## Rb2SrPaS4 (P2/m, monoclinic)
r2SCAN+rVV10 results
energy above hull: 0.0 meV/atom
cohesive energy: 4.80 eV/atom
density: 4.34 g/cm³
formation energy with spin-orbit coupling: -1.949 eV/atom

## rhombohedral Al4C3(0001) on a rhombohedral InSe(0001) substrate
r2SCAN+rVV10 with HSE06 band edges results
valence offset (film less substrate): 0.24 eV
conduction offset (film less substrate): 1.26 eV

## Ba2Mg4Zn3In (P-4m2, tetragonal)
r2SCAN results
nearest neighbours (Mg–Zn): 2.75 Å
nearest neighbours (Mg–In): 2.90 Å
nearest neighbours (Ba–Zn): 3.67 Å

## LiBeAs (P4/nmm, tetragonal)
r2SCAN results
r2SCAN gap without the coupling: 1.42 eV

## cubic silver orthophosphate, p-type transport
HSE06 with spin–orbit coupling results
Seebeck coefficient at 900 K (doping 1e+18 per cm³): 789 μV/K
Seebeck coefficient at 900 K (doping 1e+19 per cm³): 591 μV/K
Seebeck coefficient at 900 K (doping 1e+20 per cm³): 393 μV/K
Seebeck coefficient at 900 K (doping 1e+21 per cm³): 200 μV/K

## PdCuIn (I4mm)
r2SCAN results
theoretical band gap: 0.00 eV

## Cu3N (Pm-3m), Si on N's site, in equilibrium with the phases into which the crystal would decompose
r2SCAN with HSE06 band edges results
formation energy with Fermi level at valence band top (charge +1): 3.46 eV
formation energy with Fermi level at valence band top (charge 0): 4.31 eV
formation energy with Fermi level at valence band top (charge -1): 5.71 eV

## hexagonal MoS2(0001)/tetragonal MnO2(110) stack
r2SCAN+rVV10 results
work of separation: 0.43 J/m²
shortest distance across: 3.01 Å
interface dipole: -1.68 eV

## Zr6C2N (P4_2/mnm, tetragonal)
r2SCAN results
interband ε2 (3 eV): 10
interband ε2 (5 eV): 9.2

## Ba2BN2F (Pnma), electrons
r2SCAN with spin–orbit coupling results
highest power factor over relaxation time (with a coefficient of at least 100 microvolt per K, 300 K): 13 ×10¹⁰ W/(m K² s)

## CrVO3 (Ibca, orthorhombic)
r2SCAN+U results
theoretical band gap: 1.35 eV

## ScRhPdPt (Pmmm, orthorhombic)
r2SCAN results
elastic constant (C44): 110 GPa
elastic constant (C55): 115 GPa
elastic constant (C66): 101 GPa

## FeC6Sn2N6 (P-3, trigonal)
rev-vdW-DF2 results
volume: 15.5 Å³/atom

## SrMg2(AsO4)2 (P-1), at 300 K
r2SCAN results
lattice thermal conductivity: 2.7 W/(m K)
isotopically pure lattice thermal conductivity: 2.7 W/(m K)
lattice thermal conductivity in 100 nm grains: 2.1 W/(m K)
lattice thermal diffusivity: 1.1 mm²/s
isochoric heat capacity: 2.35 MJ/(m³ K)
heat capacity weighted anharmonic linewidth percent of frequency: 2.7

## ordered Pd2Ge0.5Si0.5 (P4mm, tetragonal)
HSE06 results
lowest optical phonon at the zone centre (negative if imaginary): 67.15 cm⁻¹

## BiScO4 (P2/c, monoclinic)
HSE06 results
theoretical least direct gap: 2.82 eV
density: 7.04 g/cm³
energy above competing phases: 54 meV/atom

## Ca4AgZn3 (R-3m)
r2SCAN results
absorption of a small sphere in water (400 to 700 nm): 37 μm²/μm³
absorption of a small sphere in water (700 to 1350 nm): 4.7 μm²/μm³

## DyGaSn (P6_3/mmc, hexagonal)
r2SCAN results
volume: 23.9 Å³/atom

## AsTeCl (P6_3mc, hexagonal)
LC-ωPBE results
theoretical band gap: 5.63 eV

## TiNbMoGa (P4mm, tetragonal)
r2SCAN results
interband ε2 (3 eV): 22
interband ε2 (5 eV): 13

## La2NiGa10 (I4/mmm), +1% biaxial strain in the (100) plane
r2SCAN results
volume: 19.0 Å³/atom

## yttrium oxytelluride (I4/mmm, tetragonal), under biaxial strain of -1% in the (110) plane
DD-PBE0 results
theoretical band gap: 1.88 eV

## Ba3InO (Pm-3m, cubic)
LDA+U results
remark: without LO-TO splitting
highest zone-center phonon frequency: 158 cm-1

## Ti2NiPdCu2In2 (P-4m2)
r2SCAN results
bulk modulus: 148 GPa